compound	space group	system	method	remark	result	expt.
Li3AmAs2	P-3m1	-	r2SCAN	-	magnetic moment 0.00 μB per atom	-
Sc<sub>4</sub>GaGeC<sub>2</sub>	P-6m2	-	r2SCAN	-	absorption of a small sphere in water (400 to 700 nm) 21 μm²/μm³; absorption of a small sphere in water (700 to 1350 nm) 5.5 μm²/μm³	-
ordered ZnIn<sub>0.5</sub>Ga<sub>4.5</sub>	P6/mmm	-	r2SCAN	-	interband ε2 (3 eV) 8.6; interband ε2 (5 eV) 1.8	-
BiMgVO5	P21/c	Sn on Bi's site	r2SCAN with HSE06 band edges	further charges may be stable	emission width at 300 K (hole capture at charge -1) 0.62 eV	-
β-ZrNBr	-	Br vacancy defect	HSE06	-	transition level above valence band (+1/0) 2.27 eV; transition level below conduction band (+1/0) 0.10 eV	-
RbCuTiSeS<sub>2</sub>	P2<sub>1</sub>/m	-	r2SCAN	-	r2SCAN gap without the coupling 0.40 eV	-
PdPt<sub>6</sub>Sn	P4/mmm	-	r2SCAN	-	colour CIELAB (L*) 83; colour CIELAB (a*) -1; colour CIELAB (b*) 4; colour CIELAB (C*) 4	-
ZrVW	Imma	-	r2SCAN	-	plasma frequency 4.01 eV; rms Fermi velocity 3.03 ×10⁵ m/s; resistivity times mean free path 10.3 ×10⁻¹⁶ Ω m²; lowest plasma frequency 3.41 eV; highest plasma frequency 4.89 eV; resistivity times mean free path along best axis 7.37 ×10⁻¹⁶ Ω m²	-
kesterite Cu2ZnSnSe4	I-4	-3% uniaxial strain along [100]	LDA	-	theoretical band gap 0.00 eV	unstrained Cu2ZnSnSe4 (I-4): band gap = 1.0 eV (direct)
Ba2PuTaO6	C2/m	-	r2SCAN	-	volume 15.7 Å³ per atom	-
Ba3Ga3TaSi2O14	P321	-	G0W0 with spin-orbit coupling	-	theoretical band gap 6.44 eV	-
Ca<sub>3</sub>Cu<sub>4</sub>Ga<sub>4</sub>	I-43m	-	r2SCAN	-	mean Bader basin volume (Ca) 14.8 Å³; mean Bader basin volume (Cu) 16.8 Å³; mean Bader basin volume (Ga) 24.3 Å³	-
Ga<sub>2</sub>S<sub>3</sub>	Imm2	S vacancy defect, site 2a at 0 0 0.24	DD-RSH-CAM	further charges may be stable	transition level above valence band (+2/0) 0.47 eV; transition level below conduction band (+2/0) 2.68 eV; transition level above valence band (0/-2) 2.58 eV; transition level below conduction band (0/-2) 0.56 eV	-
pyrochlore Lu<sub>2</sub>Ti<sub>2</sub>O<sub>7</sub>	Fd-3m	-	r2SCAN	-	elastic constant (C11) 380 GPa; elastic constant (C12) 126 GPa; elastic constant (C44) 102 GPa	-
FeGaGe(010) slab	Fddd	8.5 Å film	HSE12s	-	magnetic moment 0.90 μB per atom	-
NpPd<sub>2</sub>Au<sub>3</sub>	Imm2	-	r2SCAN	-	volume 18.9 Å³ per atom	-
Sr2PdCu2	C2/c	-	r2SCAN	-	resistivity times mean free path along worst axis 29.7 ×10⁻¹⁶ Ω m²	-
In(NO3)3	R-3c	-	HSE06	-	volume 17.8 Å³ per atom	-
Li<sub>9</sub>CrN<sub>5</sub>	P-1	-	r2SCAN	-	nearest neighbours (Cr–N) 1.74 Å; nearest neighbours (Li–N) 1.93 Å	-
SrCaYRuO<sub>6</sub>(010) slab	Pc	terminated by O over O and Ca, from the bulk band edges	r2SCAN	-	surface ionization energy 5.83 eV	-
Ni<sub>2</sub>PdF<sub>6</sub>	P4<sub>2</sub>/mnm	-	r2SCAN+U	-	formation energy -2.00 eV per atom	-
BaV(PO4)2	C2/m	-	r2SCAN+U	-	distance to the next valence band of its spin 0.69 eV	-
Cr<sub>6</sub>CN<sub>3</sub>	P1	-	r2SCAN	-	elastic constant (C11) 356 GPa; elastic constant (C12) 95.6 GPa; elastic constant (C13) 67.3 GPa; elastic constant (C22) 333 GPa; elastic constant (C23) 80.5 GPa; elastic constant (C33) 300 GPa	-
PbBi2Te2Se2	Pnma	-	HSE06+D3	-	theoretical band gap 0.86 eV	-
ScHf<sub>3</sub>Ga<sub>12</sub>	P4mm	-	r2SCAN	-	permittivity at 633 nm (ε1) 5.7; permittivity at 633 nm (ε2) 40	-
CrPSe<sub>3</sub>S	C2/m	-	r2SCAN+rVV10	-	band centre from the valence band top (filled shells, S 3p) -3.70 eV	-
FrYSe<sub>4</sub>	P4/nbm	-	r2SCAN+rVV10	-	mean Bader charge (Fr) 0.80 e; mean Bader charge (Y) 1.93 e; mean Bader charge (Se) -0.68 e	-
Na<sub>3</sub>ScCr<sub>2</sub>Te<sub>6</sub>	C2/m	-	r2SCAN+rVV10	-	energy above hull 24 meV/atom; cohesive energy 3.46 eV/atom; density 5.09 g/cm³; formation energy with spin-orbit coupling -0.941 eV/atom	-
Ti5SnSi2	I4/mcm	-	SevenNet-0 (machine-learned potential)	-	shear modulus (Hill average) 45.73 GPa; Young's modulus (Hill average) 120.8 GPa; elastic constant C11 197.4 GPa; elastic constant C12 77.91 GPa; elastic constant C13 86.18 GPa; elastic constant C33 131.8 GPa	-
Nb<sub>2</sub>Ni<sub>9</sub>Ag	P4/mmm	-	r2SCAN	-	plasma frequency 2.59 eV; rms Fermi velocity 3.49 ×10⁵ m/s; resistivity times mean free path 27.6 ×10⁻¹⁶ Ω m²; lowest plasma frequency 1.89 eV; highest plasma frequency 2.88 eV; resistivity times mean free path along best axis 21.8 ×10⁻¹⁶ Ω m²	-
KAl3Si3O10(OH)2	Cc	-	r2SCAN	-	energy above hull 8 meV/atom; cohesive energy 5.90 eV/atom; density 2.82 g/cm³	KAl3Si3O10(OH)2 (muscovite, C2/c): density = 2.7 g/cm³ (specific gravity)
Mg4Mn4Si3Ge	I4mm	-	PBEsol+SOC	not the ground state	magnetic moment 0.64 μB per atom	-